First-principles data

PBE+U run on Eu4Rh7Pb6 (Im-3m) finished: cell volume (Z = 2) = 765.3 Å³, volume per atom = 22.51 Å³
r2SCAN run on TaMnPt6 (P4/mmm) finished: cell volume = 122.7 Å³, number of atoms in the cell = 8
r2SCAN run on MoNiCu2 (P4mm) finished: cell volume = 48.84 Å³, number of formula units Z = 1
HSE06 run on anti-ThCr2Si2-type Gd2BiO2 finished: cell volume = 209.2 Å³, number of formula units Z = 2
r2SCAN run on GdSeF (P4/nmm) finished: cell volume = 109.9 Å³, number of formula units Z = 2, volume per atom = 18.31 Å³
HSEsol run on SrBe4O5 (C2) finished: cell volume = 561.6 Å³, number of formula units Z = 6
r2SCAN run on RbAuBr3 (C2/m) finished: cell volume (Z = 4) = 680.0 Å³
r2SCAN run on BaSrNi2Rh4In8 (P2/m) finished: cell volume = 348.2 Å³, number of atoms in the cell = 16
PBE run on Mg2CdZn3O6 (R3) finished: cell volume (hexagonal axes) = 469.7 Å³, number of formula units Z = 3
vdW-DF3-opt1 run on WCu4 (C2/m) finished: cell volume (Z = 2) = 125.8 Å³, volume per atom = 12.58 Å³
PBEsol run on Ca3AlAsO3 (P63/mmc) finished: cell volume = 308.9 Å³, number of formula units Z = 2, volume per atom = 19.30 Å³
AM05 run on Ta2NbN3 (R32) finished: cell volume (hexagonal axes) = 191.1 Å³, number of atoms in the cell = 18
PBEsol run on chalcostibite CuSbS2 finished: cell volume (Z = 4) = 320.0 Å³
PET-OMAD-S+D3(BJ) (machine-learned potential) run on Al5Ga3Te3Se3S2 (Pm) finished: cell volume = 389.5 Å³, number of formula units Z = 1
r2SCAN run on Ba4PtRe2O12 (C2/m) finished: cell volume (38 atoms) = 559.0 Å³
r2SCAN+rVV10 run on CsOsHBr6 (P-1) finished: cell volume (9 atoms) = 257.5 Å³, volume per atom = 28.61 Å³
PBEsol run on BaZn2Sb2 (P4/nmm) finished: cell volume = 255.5 Å³, number of formula units Z = 2
RPBE run on CdSe (Fm-3m) finished: cell volume = 197.4 Å³, number of formula units Z = 4, volume per atom = 24.67 Å³
BEEF-vdW run on Mo2WTiSi4 (Pmm2) finished: cell volume = 118.7 Å³, number of atoms in the cell = 8
r2SCAN+U run on NiRuO3(OH) (Pm) finished: cell volume = 63.98 Å³, number of formula units Z = 1, volume per atom = 9.140 Å³
PET-OMat-S (machine-learned potential) run on AgCu2AsSe4 (Fmm2) finished: cell volume = 751.5 Å³, number of atoms in the cell = 32
EAM (force field) run on CoPt2Pd (P4/mmm) finished: cell volume (Z = 1) = 55.23 Å³
r2SCAN run on Cs3W2Br9 (R3m) finished: cell volume (hexagonal axes) = 1438 Å³, number of atoms in the cell = 42
WC run on Ti2CN (Pnnm) finished: cell volume = 78.07 Å³, number of atoms in the cell = 8
r2SCAN run on Sn2AlNbO6 (Pmm2) finished: cell volume = 127.8 Å³, number of atoms in the cell = 10
r2SCAN run on HfTiPd6 (P63/mmc) finished: cell volume = 244.8 Å³, number of formula units Z = 2, volume per atom = 15.30 Å³
r2SCAN run on MgCd3Se2Te2 (Cmm2) finished: cell volume = 502.3 Å³, number of formula units Z = 2
r2SCAN run on MgCd2S3 (Cmc21) finished: cell volume (24 atoms) = 586.3 Å³, volume per atom = 24.43 Å³
SevenNet-0 (machine-learned potential) run on SrCuBr4 (I4/mcm) finished: cell volume (Z = 4) = 731.6 Å³, volume per atom = 30.48 Å³
PBEsol run on t-Te finished: cell volume (3 atoms) = 96.08 Å³
r2SCAN run on SrTa3O4 (C2/m) finished: cell volume (128 atoms) = 1901 Å³
r2SCAN run on CsSnCl2Br (P4/mmm) finished: cell volume (Z = 1) = 181.7 Å³